{"formula": "ordered ZnTe0.75Se0.25", "sg": "P-43m", "case": "(110) face", "xc": "DD-RSH-CAM, with the vacuum from r2SCAN+rVV10", "E_vac − E_VBM (DD-RSH-CAM) [eV]": 5.96, "depth of the DD-RSH-CAM conduction band minimum below the vacuum level [eV]": 3.44}